AsBa2H2PSr2 [No. 4] by r²SCAN+rVV10 → formation enthalpy -1.07 eV per atom
AgBr2ClSr [No. 11] by r²SCAN+rVV10 → n-type DOS effective mass 0.37 m_e, conduction-band effective DOS at 300 K 5.7e+18 cm^-3, E_CB2 − E_CB1 1.36 eV, hole effective mass m_h* 2.1 m_e, hole DOS effective mass 4.0 m_e, valence band effective density of states N_v at 300 K 2e+20 cm^-3
AsCo6MgP3 [No. 38] by DFT-r2SCAN → total magnetic moment per atom 0.21 μB per atom
Ag2CaIn3 [No. 71] by DFT-r2SCAN → distance between nearest silver atoms 2.73 Å, shortest Ag–In bond length 2.76 Å, shortest Ca–Ag bond length 3.23 Å
YCo6Sn6 [P6/mmm] by DFT-r2SCAN → total magnetic moment per atom 0.00 μB per atom
InMg2Si [No. 11] by DFT-r2SCAN → ρλ along the worst axis 21.4 ×10⁻¹⁶ Ω m²
ordered Hg0.5Zn0.5Te [No. 115], H interstitial, under the most favorable growth conditions for the defect by r²SCAN+rVV10 with HSE06 band edges (remark: further charges may be stable) → formation energy (charge +1, Fermi level at VBM) 1.18 eV, formation energy (charge -1, Fermi level at VBM) 2.92 eV
F6InNi [No. 148], (10-10) face, 4.4 Å thick film by DFT-HSE06 (remark: doubtful: the cells may be in different spin or electronic states, so their differences needn't come from the stated change) → calculated band gap 3.14 eV
Ge2LaPd2Sc [No. 164] by DFT-r2SCAN → formation enthalpy -1.02 eV per atom
BaKPb4 [No. 216] by DFT-r2SCAN → interband ε_2 at 3 eV 4.8, interband ε_2 at 5 eV 5.1
FeNbO4 [C2/m] by r²SCAN+U → Δa/a_0 in percent at a ΔV/V_0 of 1% 0.37, Δb/b (%) per 1% ΔV/V 0.28, percentage change in lattice constant c for a volume change of 1% 0.35
CdHg6S7 [No. 160] by Stillinger-Weber (force field) → min. optical phonon freq. at Γ (imag. as negative) 24.43 cm⁻¹
P3SbSn2Zn2 [No. 5], n-type conduction by r²SCAN+SOC (remark: The undoped crystal's own electrons and holes change the coefficient by 10 μV/K or more up to 10¹⁸ per cm³ at 900 K, and the second set's often at heavier doping and lower temperature too. Those values hang on the gap, and on giving electrons and holes the same relaxation time. r2SCAN usually makes a gap too narrow. HSE06 gives these bands a gap of 1.00 eV) → S at carrier concentration 1e+18 cm⁻³ and T = 900 K -413 uV/K, S at carrier concentration 1e+19 cm⁻³ and T = 900 K -325 uV/K, S at carrier concentration 1e+20 cm⁻³ and T = 900 K -196 uV/K, S at carrier concentration 1e+21 cm⁻³ and T = 900 K -112 uV/K
Br6CaCeRb [No. 163] by DFT-HSE06 → largest magnitude of the magnetisation integrated over one Ce-centred atomic sphere 0.99 Bohr magnetons
O8Pd3Sb [No. 166], 121Sb Mössbauer resonance by DFT-r2SCAN → isomer shift at Sb nuclei (InSb standard) 5.93 mm/s, Sb Mössbauer quadrupole coupling constant e²qQ 4.75 mm/s, electric field gradient V_zz at Sb -10.8 ×10²¹ V/m², quadrupole asymmetry parameter for antimony 0.00
GaMgSc [No. 157], Sn-on-Ga substitution (next to 6 Mg and 3 Sc), 1 of 9 replaced by MS0 (remark: doubtful: it includes the strain energy of another functional's geometry) → substitution energy 0.24 eV